SrSmCuS3 (Pnma, no. 62) by r²SCAN => cell volume V (24 atoms) 541.2 Å³